Simulation summary

[MACE-MPA-0 (machine-learned potential)] trigonal Nb2SSeTe2 in P3m1, P3m1 site ordering, fraction of unlike pairs = 31% (remark: doubtful: it includes the strain energy of another functional's geometry): energy difference ΔE with respect to the P3m1 arrangement having 8% dissimilar-atom pairs = -0.235 meV atom⁻¹